Computed values

| crystal | space group | functional | result |
|---|---|---|---|
| Sc5Co4Rh | #123 | r2SCAN | Sc 3d orbital occupancy per atom 2.0; scandium 3d band centre (filled states only, Fermi level at zero) -1.98 eV; Co 3d orbital occupancy per atom 7.9; cobalt 3d band centre (filled states only, Fermi level at zero) -1.86 eV; Rh 4d orbital occupancy per atom 8.4; rhodium 4d band centre (filled states only, Fermi level at zero) -2.83 eV |
| Mn2TaSe6 | #12 | r²SCAN+rVV10 | Mn 3d orbital occupancy per atom 5.3; manganese 3d band centre (filled states only, Fermi level at zero) -3.76 eV; Ta 5d orbital occupancy per atom 3.7; Se 4p orbital occupancy per atom 4.5; selenium 4p band centre (filled states only, Fermi level at zero) -3.40 eV |
| HfGa12 | Im-3 | r2SCAN | Hf 5d orbital occupancy per atom 3.4; hafnium 5d band centre (filled states only, Fermi level at zero) -2.51 eV; Ga 4s orbital occupancy per atom 1.1; gallium 4s band centre (filled states only, Fermi level at zero) -5.62 eV; Ga 4p orbital occupancy per atom 1.9; gallium 4p band centre (filled states only, Fermi level at zero) -3.97 eV |
| Ba3Al11 | #71 | r2SCAN | Ba 5p orbital occupancy per atom 5.9; barium 5p band centre (filled states only, Fermi level at zero) -13.29 eV; Al 3p orbital occupancy per atom 2.3; aluminum 3p band centre (filled states only, Fermi level at zero) -2.76 eV |
| Bi4O5F2 | #2 | r2SCAN | Bi 6s orbital occupancy per atom 1.7; centre of gravity of the occupied Bi 6s states with respect to the top of the valence band -8.56 eV; Bi 6p orbital occupancy per atom 1.3; centre of gravity of the occupied Bi 6p states with respect to the top of the valence band -3.74 eV; O 2p orbital occupancy per atom 5.0; centre of gravity of the occupied O 2p states with respect to the top of the valence band -2.58 eV |
| La2CuCdAs2O2 | #115 | r2SCAN | La 5d orbital occupancy per atom 1.4; lanthanum 5d band centre (filled states only, Fermi level at zero) -3.69 eV; La 4f orbital occupancy per atom 0.2; lanthanum 4f band centre (filled states only, Fermi level at zero) -2.75 eV; Cu 3d orbital occupancy per atom 9.8; copper 3d band centre (filled states only, Fermi level at zero) -2.43 eV |
| CaCu3Al5 | #63 | r2SCAN | Cu 3d orbital occupancy per atom 9.7; copper 3d band centre (filled states only, Fermi level at zero) -3.94 eV; Al 3p orbital occupancy per atom 2.5; aluminum 3p band centre (filled states only, Fermi level at zero) -3.58 eV |
| CsCd(SCN)3 | P21/c | r2SCAN | Cs 5p orbital occupancy per atom 6.0; centre of gravity of the occupied Cs 5p states with respect to the top of the valence band -6.94 eV; Cd 4d orbital occupancy per atom 10; centre of gravity of the occupied Cd 4d states with respect to the top of the valence band -7.15 eV; C 2p orbital occupancy per atom 2.1; centre of gravity of the occupied C 2p states with respect to the top of the valence band -3.85 eV |
| SrCr3(BO3)4 | #155 | r²SCAN+U | Cr 3d orbital occupancy per atom 4.0; chromium 3d band centre (filled states only, Fermi level at zero) -2.50 eV; B 2p orbital occupancy per atom 1.0; boron 2p band centre (filled states only, Fermi level at zero) -5.24 eV; O 2p orbital occupancy per atom 5.0; oxygen 2p band centre (filled states only, Fermi level at zero) -3.67 eV |
| Sr3PuRe2N8 | #164 | r2SCAN | Pu 6d orbital occupancy per atom 1.8; centre of gravity of the occupied Pu 6d states with respect to the top of the valence band -3.88 eV; Pu 5f orbital occupancy per atom 5.0; centre of gravity of the occupied Pu 5f states with respect to the top of the valence band -1.27 eV; Re 5d orbital occupancy per atom 4.2; centre of gravity of the occupied Re 5d states with respect to the top of the valence band -4.96 eV |
| Ti4Ru5In | #123 | r2SCAN | Ti 3d orbital occupancy per atom 2.7; titanium 3d band centre (filled states only, Fermi level at zero) -2.41 eV; Ru 4d orbital occupancy per atom 7.4; ruthenium 4d band centre (filled states only, Fermi level at zero) -2.51 eV; In 5s orbital occupancy per atom 1.0; indium 5s band centre (filled states only, Fermi level at zero) -6.60 eV |
| LiTlAl2Br8 | #147 | r²SCAN+rVV10 | Tl 6s orbital occupancy per atom 2.0; centre of gravity of the occupied Tl 6s states with respect to the top of the valence band -3.26 eV; Tl 6p orbital occupancy per atom 0.6; Al 3p orbital occupancy per atom 1.6; Br 4p orbital occupancy per atom 5.4; centre of gravity of the occupied Br 4p states with respect to the top of the valence band -1.33 eV |